DFT results

Sr2ScSbO6 [P2_1/c], vacant Sc site (Va_Sc), defect formation energy minimized over growth conditions by r2SCAN with HSE06 band edges -> formation energy with the Fermi level at midgap 0.72 eV